Computed values

## zinc-blende indium phosphide in F-43m, (111) in-plane biaxial strain of +1%
PW91 results
remark: doubtful: the gap is so narrow that the bands may be inverted
CBM effective mass: 0.03 m₀
measured: unstrained InP (F-43m): electron mass = 0.078 m_e (298 K)

## CsVF3 in P63/mmc, double counting: following, kelvin: 600
PBEsol+DMFT at 600 K results
minimum of the magnetic-ion character at the VBM and at the CBM (DMFT, 0 if gapless or if the gap is set by a wide band): 85 %

## YBr4O(ClO2) in P-1
HSE06 results
theoretical minimum direct band gap: 2.90 eV

## Cs2SiH2Cl4 in I4/mmm
r2SCAN+rVV10 results
ΔE_f: -1.45 eV per atom

## MoTcBr7 in Cm
r2SCAN+rVV10 results
maximum magnetic moment on an individual atom: 1.69 μ_B
J_s: 0.00 T

## ZrSeTe in P3m1, sheet, 3 monolayers
PBE+D3(BJ) results
energy of cleavage: 0.51 J m⁻²

## SbPO4 (antimony phosphate) in P2_1/m
PBE results
mean atomic volume: 14.9 A^3/atom

## TiNiGe half-Heusler
PBEsol results
min. optical phonon freq. at Γ (imag. as negative): 245.9 cm⁻¹
mean electronic dielectric constant ε_∞: 21.69
κ_l,avg (300 K): 24.60 W/(m·K)
average lattice thermal conductivity of the isotopically pure crystal at 300 K: 27.58 W/(m·K)
directionally averaged long-wavelength refractive index: 4.657
birefringence (n_e − n_o): 0.000

## HfTi3N4 in Pmmm
PBEsol results
lattice parameter a: 3.036 angstrom
b: 4.297 angstrom
lattice parameter c: 6.067 angstrom

## YPt5 in P6/mmm
PBEsol results
mean atomic volume: 17.7 A^3/atom

## cubic aluminum phosphide, (001) in-plane biaxial strain of +0.5%
r²SCAN results
reciprocal of the direction-averaged inverse hole effective mass: 0.365 m₀
elastic strain energy: 0.433 meV/atom
half-trace of the in-plane stress tensor (compression negative): 0.688 GPa

## Yb2GaSi2 in P4/mbm
r²SCAN results
mean atomic volume: 20.0 A^3/atom

## Sn4GeSi3 in Pm
SevenNet-l3i5 (machine-learned potential) results
incompressibility: 59 GPa

## RbMn3CrO8 in P-3m1
HSE06 results
theoretical bandgap: 2.93 eV

## Zr2B2C in R-3m, wavelength: 633, thickness: 10
PBE results
lowest of the three principal plasma energies: 3.81 eV
optical reflectivity at a wavelength of 633 nm: 51 %
localized surface plasmon resonance quality factor −ε_1/ε_2 at 633 nm: 0.00
CIELAB L*: 75
a* (+ red, − green): 1
b* value: 3

## wurtzite BeS in P63mc
PBEsol on HSE06 bands+SOC results
μ_h,c (300 K): 128.3 cm²/(V s)